DFT results

Compound  Functional  Conduction band offset Ec(InSb) − Ec(InP0.1875Sb0.8125) [eV]  Theoretical bandgap of InSb0.8125P0.1875 [eV]
junction between InSb0.8125P0.1875 and InSb grown on InP0.25Sb0.75(110)  HSE06 + SOC  0.238  0.141